With r2SCAN meta-GGA, we obtain for intermetallic Ba₅IrAu₂ (C2/c) a mean Bader basin volume (Ba) of 35.6 Å³, a mean Bader basin volume (Ir) of 41.1 Å³ and a mean Bader basin volume (Au) of 48.5 Å³.